r2SCAN run on monoclinic Li3UV2S6 (space group No. 12) finished: energy above hull = 0.0 meV/atom, cohesive energy = 4.67 eV/atom, density = 4.35 g/cm³, formation energy with spin-orbit coupling = -1.567 eV/atom
r²SCAN+rVV10 run on C15H13ClI2N2O3 (space group P-1) finished: energy above hull = 311 meV/atom, cohesive energy = 4.82 eV/atom, density = 2.22 g/cm³, formation energy with spin-orbit coupling = -0.141 eV/atom
r²SCAN+rVV10 run on trigonal sodium hexahydroxyplatinate (space group No. 147) finished: energy above hull = 0.0 meV/atom, cohesive energy = 3.86 eV/atom, density = 4.37 g/cm³, formation energy with spin-orbit coupling = -1.230 eV/atom
r2SCAN run on Sr6Au2N3Cl (space group P-3m1) finished: energy above hull = 5 meV/atom, cohesive energy = 3.83 eV/atom, density = 5.79 g/cm³, formation energy with spin-orbit coupling = -1.037 eV/atom